Simulation summary

| Formula | Space group | Case | Method | Remark | Result |
|---|---|---|---|---|---|
| MnCo2Ga4 | R-3m | (01-15) surface | r²SCAN | on (01−15), N next to Ga, H to Co | barrier to splitting gaseous NH3 in r2SCAN 0.44 eV; barrier to splitting adsorbed NH3 in r2SCAN 1.26 eV; transition-state energy for splitting NH3 in r2SCAN 0.44 eV |
| (201)-oriented Ho4SiTe3 surface | Cmmm | - | r²SCAN | on (201), with the saddle 0.03 eV below the gas | barrier to splitting gaseous NH3 in r2SCAN 0.00 eV |